Calculated properties

| Compound | Symmetry | Functional | Result |
|---|---|---|---|
| BaAg2Ge2 | P4/nmm | r²SCAN | cell volume V (10 atoms) 231.3 Å³ |
| Bi$_4$O$_4$IBr$_3$ | Pm, No. 6 | GGA-PBEsol | cell volume V (12 atoms) 268.0 Å³ |